Calculated properties

Within r²SCAN with HSE06's shift, a-ZnO-In2O3-Al2O3 (22.2 mol% In2O3 and 8.5 mol% Al2O3, balance ZnO) (remark: a learned potential made the glass) is found to have a refractive index at 633 nm of 2.037.
Within r²SCAN with HSE06's shift, a-ZnO-SiO2 (28 mol% SiO2, balance ZnO) (remark: a learned potential made the glass) is found to have a refractive index at 633 nm of 1.797.
Within r²SCAN with HSE06's shift, a-In2O3-Ga2O3-SiO2 (33.6 mol% Ga2O3 and 18.2 mol% SiO2, balance In2O3) (remark: a learned potential made the glass) is found to have a refractive index at 633 nm of 1.976.
a-Ga0.4In0.32Zn0.28O1.36 was studied in r²SCAN with HSE06's shift (remark: a learned potential made the glass), where its refractive index at 633 nm equals 2.008.